DFT results

According to r2SCAN, monoclinic Nb5C2 in C2/c, #15 has a density of states at the Fermi level of 0.55 per eV per atom.
At the r2SCAN level, tetragonal PtGe4 in P4/nbm, #125 shows a density of states at the Fermi level of 0.37 per eV per atom.
According to r2SCAN+rVV10, monoclinic La4SnAs2Se in P2/m, #10 has a density of states at the Fermi level of 0.19 per eV per atom.
At the r2SCAN level, Pt9Ga2Sn in P4/mmm shows a density of states at the Fermi level of 0.51 per eV per atom.
According to r2SCAN, orthorhombic MnRh3Zn2 in Cmmm, #65 has a density of states at the Fermi level of 0.49 per eV per atom.
According to r2SCAN, tetragonal SmIr2Si2 in P4/nmm, #129 has a density of states at the Fermi level of 0.46 per eV per atom.
According to r2SCAN, rhombohedral Ca2Au3Sn2 in R-3m, #166 has a density of states at the Fermi level of 0.32 per eV per atom.
According to r2SCAN, orthorhombic V11Ga in Immm, #71 has a density of states at the Fermi level of 1.19 per eV per atom.